## Cd₄ZnS₅ (#160)
r²SCAN shifted to the HSE06 gap results
theoretical absorption threshold measured from the band-gap energy: 0.04 eV
E_onset (direct absorption, α = 10/μm): 3.49 eV
direct optical absorption coefficient α at λ = 589 nm: 0.00 per μm
ideal PCE at 0.5 μm absorber thickness (direct transitions only): 17.2 %

## TaVB₄ (#191)
r2SCAN results
average Bader charge of Ta: 1.55 e
average Bader charge of V: 1.29 e
average Bader charge of B: -0.71 e